First-principles data

Sc5BSe4 (R-3m)
functional: r2SCAN+rVV10
net moment per formula unit: 0.00 μB

AuCu4YS4 (C2/c)
functional: PBE
net moment per formula unit: 0.00 μB

OsTaSi (P-62m)
functional: r2SCAN
net moment per formula unit: 0.00 μB

W7RuY16O48 (P1)
functional: r2SCAN
remark: the magnetic order is undecided
net moment per formula unit: 2.00 μB

AlBiO3 (P4mm)
functional: PBEsol
net moment per formula unit: 0.00 μB

Cu2ThAsN (Cmcm)
functional: r2SCAN
net moment per formula unit: 0.00 μB

TaZr3C4 (Pm-3m)
functional: r2SCAN
net moment per formula unit: 0.00 μB

Fe5IrSi2 (P-4m2)
functional: SOGGA11
net moment per formula unit: 9.48 μB

Ni2SeBr2 (P-3m1)
functional: r2SCAN+rVV10
net moment per formula unit: 0.00 μB

HfAs2 (Pnma)
functional: r2SCAN
net moment per formula unit: 0.00 μB

SrCO (I4mm)
functional: r2SCAN
net moment per formula unit: 0.00 μB

ThRu (Pm-3m)
functional: LDA
net moment per formula unit: 0.00 μB

TcTi2Si2 (P4/mbm)
functional: r2SCAN
net moment per formula unit: 0.00 μB

Zr3Cd2 (I4/mmm)
functional: PBEsol
net moment per formula unit: 0.00 μB

Lu3Ca2N4 (R-3m)
functional: PBEsol
net moment per formula unit: 0.00 μB

V2Fe3CoO10 (C2)
functional: r2SCAN+U
net moment per formula unit: 0.00 μB

MnCsBr3 (P63/mmc)
functional: r2SCAN+D3
remark: in its own antiferromagnetic order
net moment per formula unit: 0.00 μB

VZn4InO7 (P63/mmc)
functional: r2SCAN
remark: another spin order may be lower
net moment per formula unit: 2.00 μB

BiSbTe (Pnma)
functional: HSEsol
net moment per formula unit: 0.00 μB

Mn2SiTe4 (Pccm)
functional: r2SCANh
net moment per formula unit: 0.00 μB

YZrNbH3 (P4/nmm)
functional: r2SCAN
net moment per formula unit: 0.00 μB

ScOBr (R-3m)
functional: r2SCAN+D4
net moment per formula unit: 0.00 μB

Cr2Se3 (R-3m)
functional: r2SCAN+rVV10
net moment per formula unit: 6.0 μB

D03 Fe3Ga (Fm-3m)
functional: PBEsol
net moment per formula unit: 5.91 μB